First-principles data

tetragonal PbCdZn$_{2}$Se$_{4}$ [I$\bar{4}$] | MACE-MPA-0+D3(BJ) (machine-learned potential) | volume of the unit cell 445.3 Å³ | number of atoms in the cell 16 | volume per atom 27.83 Å³
tetragonal K$_{2}$Na$_{2}$SeTe [P4mm] | DFT (PBEsol) | unit cell volume 187.3 Å³ | number of formula units Z 1
BaInAlTe4 [P4/nbm] | DFT (PBEsol) | volume of the unit cell 504.1 Å³ | number of atoms in the cell 14 | volume per atom 36.00 Å³
Pd8In2SnPbSb4 [Cmmm] | DFT (PBEsol) | unit cell volume (32 atoms) 641.3 Å³
trigonal BeSnZnSe$_{3}$ [P3m1] | DFT (PBEsol) | volume of the conventional unit cell (6 atoms) 142.4 Å³
RbFeMo2O8 [P-3] | DFT (r2SCAN) | cell volume 205.2 Å³ | number of atoms in the cell 12
rhombohedral Ba$_{3}$MnO$_{4}$ [R$\bar{3}$c] | rigid-ion Morse (force field) (remark: doubtful: it relaxed to a cell whose proportions differ from the given one's by over 8%) | cell volume V (hexagonal axes) 925.4 Å³ | number of formula units Z 6
triclinic C$_{17}$H$_{8}$Fe$_{2}$O$_{5}$ [P$\bar{1}$] | r²SCAN+rVV10 | unit cell volume 693.8 Å³ | number of formula units Z 2
ZnSiO3 [Amm2] | AM05+U | cell volume V 127.3 Å³ | number of formula units Z 2
tetragonal VBeAl$_{2}$ [I4/mmm] | DFT (r2SCAN) | conventional cell volume 105.8 Å³ | number of atoms in the cell 8
ZrZnPb [P63/mmc] | DFT (r2SCAN) | cell volume V (6 atoms) 124.9 Å³
Nb4Ga2BC [P312] | DFT (PBEsol) | unit-cell volume 347.0 Å³ | number of atoms in the cell 24 | volume per atom 14.46 Å³
orthorhombic YGe$_{3}$ [Cmcm] | DFT (PBEsol) | unit cell volume (Z = 4) 320.3 Å³
rhombohedral NaYTe$_{2}$ [R$\bar{3}$m] | r²SCAN+rVV10 | cell volume (hexagonal axes, Z = 3) 373.8 Å³ | volume per atom 31.15 Å³
orthorhombic Na$_{2}$Co$_{2}$Si$_{2}$O$_{7}$ [Ama2] | PBE+U | unit cell volume (52 atoms) 672.9 Å³ | volume per atom 12.94 Å³
rhombohedral ordered AlP$_{0.8}$As$_{0.2}$ [R3m] | PET-OMAD-S+D3(BJ) (machine-learned potential) | volume of the conventional unit cell (hexagonal axes) 612.0 Å³ | number of atoms in the cell 30 | volume per atom 20.40 Å³